First-principles data

1. MnW5Ta6 (Immm, No. 71): r²SCAN states at the Fermi level 0.67 per eV per atom